Simulation summary

According to r²SCAN, Y4Mg3Mn2 (P2/m, No. 10) has a magnetic moment of 0.00 μB/formula unit.